Simulation summary

Task: estimate the r2SCAN+SOC result for holes in ScGaS₃ in Pnma, orthorhombic.
Answer: Seebeck coefficient α for a doping density of 1e+18/cm³ at 900 K 759 uV/K, Seebeck coefficient α for a doping density of 1e+19/cm³ at 900 K 561 uV/K, Seebeck coefficient α for a doping density of 1e+20/cm³ at 900 K 364 uV/K and Seebeck coefficient α for a doping density of 1e+21/cm³ at 900 K 177 uV/K